## intermetallic HfTiRh2 in Fm-3m, no. 225
DFT (r2SCAN) results
optical dielectric constant (real part, 633 nm): -0.31
imaginary part of the dielectric constant at a wavelength of 633 nm: 7.8

## Zr2CTe in R3m, no. 160
DFT (r2SCAN) results
optical dielectric constant (real part, 633 nm): 4.4
imaginary part of the dielectric constant at a wavelength of 633 nm: 14